HSE06 with spin-orbit coupling predicts that SiO2 (silicon dioxide) (I-42d) has a m*_DOS,e (n side) of 0.54 m_0 and a theoretical minimum direct gap minus fundamental gap of 0.00 eV.